Task: estimate the r2SCAN meta-GGA result for Li2RuSi (F-43m).
Answer: cell volume V (Z = 4) 193.0 Å³ and volume per atom 12.06 Å³

Task: estimate the DFT (PBE) result for tetragonal AgNdO2 (silver neodymium oxide) (I41/amd).
Answer: cell volume V 255.6 Å³, number of atoms in the cell 16 and volume per atom 15.98 Å³

Task: estimate the r2SCAN meta-GGA result for tetragonal Mg2Mn2SeTe3 (P-4m2) (remark: not the ground state).
Answer: cell volume V 249.6 Å³ and number of formula units Z 1

Q: What does HSE06 hybrid DFT give for orthorhombic TiCuB (titanium copper boride) (Cmcm)?
A: The cell volume V (12 atoms) is 129.9 Å³.

Q: What does r2SCAN meta-GGA give for tetragonal MgZnHfO4 (magnesium zinc hafnium oxide) (P4122)?
A: The cell volume V is 324.8 Å³ and the number of atoms in the cell is 28.

Task: estimate the DFT (PBEsol) result for AgFeRh4Al2 (P4/mmm).
Answer: cell volume V 109.4 Å³, number of formula units Z 1 and volume per atom 13.67 Å³

Task: estimate the DFT (PBEsol) result for trigonal Pb3Mg3SSe5 (P3m1).
Answer: cell volume V (12 atoms) 286.0 Å³

Task: estimate the DFT (PBEsol) result for trigonal TiMoN2 (titanium molybdenum nitride) (P-3m1).
Answer: cell volume V 38.45 Å³ and number of formula units Z 1

Task: estimate the HISS result for HgZn2SeTe2 (Imm2).
Answer: cell volume V (12 atoms) 341.5 Å³ and volume per atom 28.46 Å³

Q: What does PET-OMat-S (machine-learned potential) give for In3Ga2AlAs6 (P-4m2)?
A: The cell volume V is 318.9 Å³ and the number of atoms in the cell is 12.

Task: estimate the SevenNet-l3i5 (machine-learned potential) result for tetragonal MgZnHg2Te4 (magnesium zinc mercury telluride) (I-4).
Answer: cell volume V 550.5 Å³, number of formula units Z 2 and volume per atom 34.41 Å³

Q: What does PET-OMAD-S (machine-learned potential) give for CdZnTe2 (P4/mmm)?
A: The cell volume V is 100.0 Å³ and the number of formula units Z is 1.

Task: estimate the PBE+D4 result for tetragonal Al3P2As (I-4m2).
Answer: cell volume V (Z = 2) 253.3 Å³ and volume per atom 21.11 Å³

Q: What does r2SCAN meta-GGA give for tetragonal intermetallic Fe13Co3 (P4/mmm)?
A: The cell volume V is 184.2 Å³ and the number of atoms in the cell is 16.

Task: estimate the r2SCAN meta-GGA result for triclinic Sr7AgPd8F48 (strontium silver palladium fluoride) (P-1).
Answer: cell volume V (64 atoms) 942.1 Å³

Q: What does EAM (force field) give for tetragonal intermetallic MoFe4 (I4/mmm)?
A: The cell volume V is 124.9 Å³ and the number of formula units Z is 2.